At the PBE level, Mg1 Os2 Si1 in Fm-3m shows a net moment of 0.00 μB per formula unit. According to r²SCAN+D4, alpha-V2O5 in Pmmn has a net moment of 0.00 μB/formula unit. According to r²SCAN+U, CaCrF6 in R-3 (remark: the magnetic order is undecided) has a total spin moment of 2.0 μB/formula unit. At the r²SCAN level, Ge2 Mn7 Rb1 in Cmcm (remark: the magnetic order is undecided) shows a magnetic moment of 0.00 μB per formula unit. According to r²SCAN, Be3 Si3 Ti1 Zr2 in P-62m has a magnetic moment per formula unit of 0.00 μB. At the r²SCAN level, Bi1 O4 Tc1 in Cmcm shows a magnetic moment of 0.00 μB per formula unit. At the r²SCAN level, Ga3 Mn4 Zn1 in Pmmm shows a net magnetic moment of 0.00 μB/formula unit. According to r²SCAN, Ge1 Ir1 Ru1 Te3 in Pca21 has a magnetic moment per formula unit of 0.00 μB. According to r²SCAN+rVV10, Cl1 Np1 S1 in Pmmn has a magnetic moment of 0.00 μB/formula unit. According to r²SCAN+rVV10, In1 N1 S1 Zn1 in P3m1 has a magnetic moment of 0.00 μB/formula unit. At the PBEsol level, La23AgAl72 in P-6m2 shows a total spin moment of 0.00 μB per formula unit. According to r²SCAN+rVV10, K2 Sb3 in Fmmm has a magnetic moment per formula unit of 0.00 μB. According to r²SCAN+rVV10, Ag1 Br6 Cs2 Te1 in I4/mmm has a magnetic moment per formula unit of 0.00 μB. At the r²SCAN level, O3 Pb1 Po1 in R3m shows a net magnetic moment per formula unit of 0.00 μB. At the r²SCAN level, In1 Ti2 Zn2 in Cmmm shows a total spin moment per formula unit of 0.00 μB. According to r²SCAN, GdHfGe in P4/nmm has a magnetic moment per formula unit of 0.47 μB. At the M06-SX level, Ag1 P2 S6 V1 in P2/c (remark: other calculations of this phase find no net moment) shows a net moment of 2.0 μB/formula unit. According to r²SCAN, Li6 N3 Ni2 in Amm2 (remark: the magnetic order is undecided) has a magnetic moment per formula unit of 0.00 μB. According to r²SCAN+rVV10, I1 K1 O6 Ti1 in P312 has a net magnetic moment per formula unit of 0.00 μB. At the HSE06+D3 level, Mn2 S4 V1 in P-1 shows a net magnetic moment per formula unit of 0.00 μB. According to PBEsol+SOC, Co2 Pd2 Si1 in Cmmm (remark: another spin order may be lower) has a magnetic moment per formula unit of 2.78 μB. According to PBEsol, H1 Mn2 Y1 in C2/m has a total spin moment of 1.33 μB/formula unit. At the r²SCAN+rVV10 level, Ag1 Cl6 Cs2 Ru1 in Fm-3m shows a magnetic moment of 0.00 μB/formula unit. At the HSE06 level, K2S2O7 in Imm2 shows a total magnetic moment per formula unit of 0.00 μB.